DFT results

aluminum tungsten oxide AlWO5 (space group P-1) by r2SCAN+rVV10 → total magnetic moment 0.00 μB per formula unit
CdZn4O5 (space group I-4m2) by r²SCAN → total magnetic moment 0.00 μB per formula unit
ytterbium zinc germanide Yb2Zn3Ge3 (space group C2/m) by r²SCAN → total magnetic moment 0.00 μB per formula unit
intermetallic RuNiCoGa (space group F-43m) by r2SCAN-L (remark: another spin order may be lower) → total magnetic moment 2.66 μB per formula unit
Li2Mn(SO4)F2 (space group P-1) by r²SCAN → total magnetic moment 0.00 μB per formula unit
Sc6SbO12 (space group R-3) by r²SCAN → total magnetic moment 1.00 μB per formula unit
cesium silicofluoride (space group Fm-3m) by r²SCAN → total magnetic moment 0.00 μB per formula unit
MnCoB2 (space group Pmn21) by RPBE (remark: other calculations of this phase find no net moment) → total magnetic moment 1.87 μB per formula unit
intermetallic Sc5CoAu2 (space group Pbam) by r²SCAN → total magnetic moment 0.00 μB per formula unit
gadolinium ditelluride (space group P4/nmm) by mBEEF (remark: other calculations of this phase find no net moment) → total magnetic moment 6.97 μB per formula unit
thorium zirconium carbide Th6Zr21C26 (space group Fm-3m) by PBEsol → total magnetic moment 0.00 μB per formula unit
strontium cobalt ruthenium silicide Sr2CoRuSi2 (space group P-4m2) by r2SCAN+rVV10 → total magnetic moment 0.52 μB per formula unit
strontium cobalt oxide Sr4Co2O7 (space group Cmce) by r²SCAN (remark: another spin order may be lower) → total magnetic moment 4.00 μB per formula unit
alpha-Sr2GeN2 by r²SCAN → total magnetic moment 0.00 μB per formula unit
barium manganese nitride BaMn2N2 (space group P-3m1) by r2SCAN+rVV10 → total magnetic moment 0.00 μB per formula unit
HfNi4As2 (space group P42/mnm) by r²SCAN → total magnetic moment 0.00 μB per formula unit
LaGdO2I2 (space group P4mm) by r2SCAN+rVV10 → total magnetic moment 0.00 μB per formula unit
intermetallic Li3YBi2 (space group P-3m1) by r²SCAN → total magnetic moment 0.00 μB per formula unit
RaPtF6 (space group R-3) by r²SCAN → total magnetic moment 0.00 μB per formula unit
magnesium zinc telluride Mg2ZnTe3 (space group Cc) by r²SCAN → total magnetic moment 0.00 μB per formula unit
ScHf2N3 (space group P-3m1) by r²SCAN → total magnetic moment 0.00 μB per formula unit
α-zirconium monosilicide by r²SCAN → total magnetic moment 0.00 μB per formula unit
intermetallic Cu5Co7 (space group P3m1) by PBEsol+SOC (remark: another spin order may be lower) → total magnetic moment 10.95 μB per formula unit
intermetallic Y3Os (space group Pnma) by r²SCAN → total magnetic moment 0.00 μB per formula unit